Simulation summary

| crystal | symmetry | case | method | remark | result | measured |
|---|---|---|---|---|---|---|
| Ga3NiZr2 | #8 | - | r²SCAN, harmonic | - | ratio of the frequencies just above and just below the lowest phonon gap in r2SCAN (1 for a gapless spectrum) 1; phonon zero-point energy computed with the r2SCAN functional 31.1 meV/atom; S_vib(298 K, r2SCAN) 196.8 J/(mol K) | - |
| HgBaSe2 | #26 | element: Hg | r²SCAN+rVV10, harmonic, at constant volume | - | constant-volume heat capacity at 298 K (r2SCAN, harmonic approximation) 97.2 J/(mol K) | - |
| (111)-oriented Ni8N surface | #225 | 16.4-Å-thick slab | PBEsol+DMFT | - | Sommerfeld constant 87.885 mJ/(mol K²) | - |
| UB2C | #166 | - | r2SCAN | - | energy above the convex hull 1 meV/atom; cohesive energy (E_coh) 6.86 eV/atom; density of states at the Fermi level 0.27 per eV per atom; unenhanced Sommerfeld coefficient γ 2.60 mJ/(mol K²); theoretical density 9.98 g/cc; heat of formation with spin-orbit effects included -0.500 eV/atom | Sommerfeld coefficient 35 mJ/(mol K²) (β, rhombohedral, polycrystal, C/T at 1.12 K, not extrapolated; about 10% UBC impurity, PPMS calorimetry) |
| Ir3Rh4Mn2 | #12 | - | r2SCAN | - | energy above the convex hull 8 meV/atom; cohesive energy (E_coh) 5.72 eV/atom; density of states at the Fermi level 0.94 per eV per atom; unenhanced Sommerfeld coefficient γ 19.98 mJ/(mol K²); theoretical density 14.66 g/cc; heat of formation with spin-orbit effects included -0.221 eV/atom | - |
| PtCo4Ti5 | #123 | - | PBEsol+DMFT | - | Sommerfeld constant 45.38 mJ/(mol K²) | - |
| NbMnCoGa | F-43m | (110) surface, 4.2 Å film | PBEsol+DMFT | - | Sommerfeld constant 50.64 mJ/(mol K²) | - |
| AuSn2 with Cu on 3 of 8 Au sites | - | - | r2SCAN | - | relative volume of formation 0.417 %; formation energy (E_form) -0.0899 eV/atom; energy above the convex hull of competing phases 0.030 eV/atom | - |
| Sc2Ba2Se5 | #15 | - | PET-MAD, harmonic, on a structure that the potential relaxed and DFT didn't | - | first phononic band gap edge ratio from a machine-learned interatomic potential (upper/lower, 1 when there is no gap) 1.11; vibrational zero-point energy calculated with a machine learning force field 24.7 meV/atom; vibrational entropy at 298 K by a learned potential 365.4 J/(mol K) | - |
| a-TaIr (atomic ratio Ta:Ir = 50:50) | - | - | r2SCAN | a learned potential made the glass; some cells are partly ordered | vibrational entropy at 300 K 4.82 k_B per atom; phonon zero-point energy 23.6 meV/atom | - |
| antiperovskite InTb3N | - | - | r2SCAN | - | energy above the convex hull 0.0 meV/atom; density of states at the Fermi level 0.36 per eV per atom; unenhanced Sommerfeld coefficient γ 4.25 mJ/(mol K²); theoretical density 8.95 g/cc | - |
| Sn2GaMn6Si3 | #65 | P = 8 GPa | PBEsol+DMFT | - | Sommerfeld constant 69.12 mJ/(mol K²) | - |
| GaCoGe | #129 | - | PBEsol+DMFT | - | Sommerfeld constant 5.514 mJ/(mol K²) | - |
| WCrN2 | #25 | - | PET-OMAD-S (machine-learned potential) | - | lowest zone-centre optic mode frequency (negative when imaginary) 153.8 1/cm; isotropically averaged linear thermal expansion coefficient (TEC) at 300 K 7.262 ppm/K; average Grüneisen parameter at 300 K 2.063; constant-pressure heat capacity (Cp) at 300 K 78.88 J/(mol K); third-law entropy at 298.15 K 76.00 J/(mol K) | - |
| Ta4Si3 | #140 | - | PET-MAD, harmonic, on a structure that the potential relaxed and DFT didn't | - | first phononic band gap edge ratio from a machine-learned interatomic potential (upper/lower, 1 when there is no gap) 1.1; vibrational zero-point energy calculated with a machine learning force field 41.1 meV/atom; vibrational entropy at 298 K by a learned potential 200.9 J/(mol K) | - |
| PdTeI | P42/mmc | - | r²SCAN+rVV10 | - | energy above the convex hull 0.0 meV/atom; cohesive energy (E_coh) 3.15 eV/atom; density of states at the Fermi level 0.31 per eV per atom; unenhanced Sommerfeld coefficient γ 2.19 mJ/(mol K²); theoretical density 6.81 g/cc; heat of formation with spin-orbit effects included -0.338 eV/atom | - |
| Pd3Ag2Sb | Cmmm | - | PBEsol+DMFT | - | Sommerfeld constant 5.814 mJ/(mol K²) | - |
| BaSrF4 | I41/amd | - | r²SCAN, quasi-harmonic to first order, at constant pressure, with the electrons' part, if any | - | constant-pressure heat capacity Cp at 300 K computed with the r2SCAN functional 142.2 J/(mol K) | - |
| Cu2Ni3Co | #31 | - | PBEsol+DMFT | - | Sommerfeld constant 108.30 mJ/(mol K²) | - |
| MgAg2Au3 | Cmmm | - | r2SCAN | - | energy above the convex hull 18 meV/atom; cohesive energy (E_coh) 3.21 eV/atom; density of states at the Fermi level 0.27 per eV per atom; unenhanced Sommerfeld coefficient γ 3.72 mJ/(mol K²); theoretical density 13.26 g/cc; heat of formation with spin-orbit effects included -0.258 eV/atom | - |
| CuGaAl2 | Cmcm | - | r2SCAN | - | energy above the convex hull 133 meV/atom; cohesive energy (E_coh) 3.50 eV/atom; density of states at the Fermi level 0.34 per eV per atom; unenhanced Sommerfeld coefficient γ 3.24 mJ/(mol K²); theoretical density 4.99 g/cc | - |
| AuCs3Te2 | #167 | - | r²SCAN+rVV10 | - | heat capacity at constant volume (50 K) 112.2 J/(mol K); heat capacity at constant volume (100 K) 136.8 J/(mol K); heat capacity at constant volume (200 K) 145.8 J/(mol K); heat capacity at constant volume (298 K) 148.2 J/(mol K); heat capacity at constant volume (600 K) 149.4 J/(mol K); heat capacity at constant volume (1000 K) 149.4 J/(mol K) | - |
| CoRhBaAs2 | #119 | - | PBEsol+DMFT | - | Sommerfeld constant 16.165 mJ/(mol K²) | - |
| YRh4P3 | P4/mmm | on the lattice of CaRh4P3 | PBEsol+DMFT | - | Sommerfeld constant 9.416 mJ/(mol K²) | - |